Computed values

triclinic C2H8N4O4S2 (space group P-1) by DFT-HSE06 -> computed bandgap energy 4.01 eV
RuSi4P4 (space group P1), Ru vacancy by r2SCAN with HSE06 band edges -> number of unpaired spins in charge state 0 0.00, number of unpaired spins in charge state -1 1, number of unpaired spins in charge state -2 0.00
rhombohedral Ba3AgNbS6 (space group R-3c) by r2SCAN+rVV10 -> distance to the convex hull 0.0 meV atom⁻¹, crystal binding energy relative to isolated atoms 4.93 eV/atom, ρ 4.75 g/cm^3
monoclinic Sr3Pd2O6 (space group C2/c) by DFT-r2SCAN -> Sr root mean square displacement (1D RMSD) at 298 K 0.079 Å, Pd root mean square displacement (1D RMSD) at 298 K 0.063 Å, O root mean square displacement (1D RMSD) at 298 K 0.084 Å
tetragonal Sr2InGa2 (space group P4/mbm) by DFT-r2SCAN -> unscreened free-electron (Drude) plasma energy 3.97 eV, lowest bare plasma energy over all polarisations 2.09 eV, energy of the lowest-lying plasmon 11.03 eV, −ε′/ε″ (633 nm) 0.34, solar absorptance of an opaque sample 41 %, visible light transmittance of a 10 nm film 31 %
a-Hf0.49Al0.24Si0.15Sc0.12O1.149N0.447 by DFT-r2SCAN (remark: a learned potential made the glass) -> ε_s 15.141
trigonal CoCu3Ga6 (space group P3m1) by DFT-r2SCAN -> number of electrons in occupied 3d states per Co atom 8.1, E_F-referenced center of mass of the occupied Co 3d partial DOS -1.87 eV, number of electrons in occupied 3d states per Cu atom 9.7, E_F-referenced center of mass of the occupied Cu 3d partial DOS -4.27 eV, number of electrons in occupied 4s states per Ga atom 1.1, E_F-referenced center of mass of the occupied Ga 4s partial DOS -7.25 eV
interface of Ge with Ga0.75In0.25As, pseudomorphic on GaAs(110) by HSE06 + spin-orbit coupling -> VBO (first layer relative to the second layer) 0.431 eV, computed energy gap of the first layer 0.711 eV, computed energy gap of the second layer 0.976 eV
half-Heusler YPtSb by DFT-r2SCAN -> ρ 9.44 g/cm^3, E_hull (compound itself excluded from the hull) -173 meV atom⁻¹, crystal binding energy relative to isolated atoms 5.47 eV/atom
rhombohedral CdMn3Br8 (space group R-3m) by DFT-HSE06 -> size of the largest magnetic moment inside any manganese atomic sphere 4.57 Bohr magnetons
cubic CoIrCuSi (space group F-43m) by DFT-r2SCAN -> absorption cross section per unit volume of a small sphere in water from 400 to 700 nm 20 μm²/μm³, absorption cross section per unit volume of a small sphere in water from 700 to 1350 nm 4.2 μm²/μm³
orthorhombic NaCeZrS4 (space group Imma) by r2SCAN+rVV10 -> net spin moment 0.14 Bohr magnetons per atom
MnFeZn2 (space group P4mm) by DFT-r2SCAN -> net spin moment 1.59 Bohr magnetons per atom
tetragonal CuBe2GaSe4 (space group I-42m) by DFT-r2SCAN -> V_zz at the Se nucleus 13.4 ×10²¹ V/m², selenium electric field gradient (EFG) asymmetry parameter 0.74
trigonal Ni2Ga2Al (space group P-3m1), (0001) biaxial strain, ε = +0.5% by DFT-r2SCAN -> DOS near E_F (about ±0.2 eV) 0.248 states/eV per atom, elastic strain energy 0.700 meV atom⁻¹, half-trace of the in-plane stress tensor (compression negative) 1.579 GPa
monoclinic Ca4DyO(BO3)3 (space group Cm) by DFT-r2SCAN (remark: without LO-TO splitting) -> ω_max(Γ) 1356 1/cm
Ga2RuIr (space group Fm-3m) by RPA@r2SCAN -> E_f -0.47 eV/atom
cubic Sr3Pd20Si6 (space group Fm-3m) by DFT-r2SCAN -> reflectance at a wavelength of 450 nm 45 %, reflectance at a wavelength of 550 nm 48 %, reflectance at a wavelength of 633 nm 59 %, reflectance at a wavelength of 650 nm 60 %
Rh2ZnAl8 (space group C2/m) by DFT-r2SCAN -> density of electronic states at ε_F 0.21 per eV per atom
monoclinic C8H10N4NiO6 (space group P21/c) by r2SCAN+rVV10 -> net spin moment 0.00 Bohr magnetons per atom
orthorhombic ErCuS2 (space group Pnma) by DFT-r2SCAN (remark: without LO-TO splitting) -> ω_max(Γ) 370 1/cm
Mo2C(010) deposited on ZnSb2O6(101) by r2SCAN+rVV10 with HSE06 band edges (remark: this method failed a lab check: a barrier's change between two metals on one substrate) -> barrier height Φ_Bn 0.36 eV, barrier height Φ_Bp 2.46 eV
cubic Hf2MnPd (space group Fm-3m) by DFT-r2SCAN -> reflectance at a wavelength of 450 nm 47 %, reflectance at a wavelength of 550 nm 54 %, reflectance at a wavelength of 633 nm 56 %, reflectance at a wavelength of 650 nm 57 %
rhombohedral AgVO3 (space group R-3) by DFT-r2SCAN -> elastic stiffness C11 213 GPa, elastic stiffness C12 109 GPa, elastic stiffness C13 80.9 GPa, elastic stiffness C33 148 GPa, elastic stiffness C44 17.6 GPa, elastic stiffness C14 8.6 GPa